DFT results

| Formula | Space group | Functional | Remark | Magnetic moment [μB/formula unit] |
|---|---|---|---|---|
| half-Heusler ThNiSn | - | r2SCAN | - | 0.00 |
| NaHS | P21/m | r2SCAN+rVV10 | - | 0.00 |
| AcTe2 | P4/nmm | LDA | - | 0.00 |
| Zr4CoCu | P4/mmm | r2SCAN | - | 0.00 |
| Y3Al5C6 | P3m1 | r2SCAN+D3 | - | 0.00 |
| GeWO4 | C2/m | HSE06 | - | 0.00 |
| La6RuBi2 | P-62m | r2SCAN+rVV10 | - | 2.47 |
| Ba3GeO4 | Pmn21 | r2SCAN+rVV10 | - | 0.00 |
| Ba8AuSb5 | I-4 | r2SCAN+rVV10 | - | 0.00 |
| BaRu2O8 | C2/m | PBEsol | - | 2.0 |
| VWSi2 | Pmn21 | r2SCAN | - | 0.00 |
| CdMn3Si2O8 | Pmn21 | r2SCAN+U | - | 0.00 |
| AsOCl | P4/nmm | r2SCAN+D4 | - | 0.00 |
| K2TlAlS4 | I-4 | r2SCAN | - | 0.00 |
| LiPtAl2 | Fm-3m | r2SCAN+rVV10 | - | 0.00 |
| Y8Ge5Te | I-4 | r2SCAN | - | 1.96 |
| AgAlF6 | R-3 | r2SCAN+rVV10 | - | 2.0 |
| Tm2PdPtSb2 | P-4m2 | HSE06 | another spin order may be lower | 4.00 |
| YNi3Si2 | P6/mmm | r2SCAN | - | 0.77 |
| FeCo2Ni4 | Cm | LDA (VWN) | another spin order may be lower | 8.18 |
| Mn6Al5Ge | Cmmm | SOGGA | another spin order may be lower | 9.92 |
| Hg4P2Se3 | P2221 | r2SCAN | - | 0.00 |
| CdGa4Sb4Te | Imm2 | r2SCAN+rVV10 | - | 0.00 |
| Ni2Pt9Zn | P4/mmm | r2SCAN | - | 0.00 |